{"formula": "TaPbS2", "sg": "Cmcm", "xc": "DFT (PBEsol)", "unit-cell volume [Å³]": 339.9, "number of formula units Z": 4, "volume per atom [Å³]": 21.25}
{"formula": "IrGa", "sg": "P2_1/c", "xc": "PET-OMat-S (machine-learned potential)", "unit cell volume [Å³]": 117.0, "number of atoms in the cell": 8}